Simulation summary

1. TiMg3O5 (space group Cmme, #67): r²SCAN cell volume 1486 Å³, number of atoms in the cell 144
2. Ru2GeSi (space group P4/mmm, #123): r²SCAN unit cell volume 52.00 Å³, number of atoms in the cell 4, volume per atom 13.00 Å³
3. TaNb2AsO10 (space group Amm2): r²SCAN unit-cell volume 444.0 Å³, number of atoms in the cell 28
4. Au3CsS2 (space group R-3m, #166): HSEsol conventional cell volume (hexagonal axes, Z = 6) 1179 Å³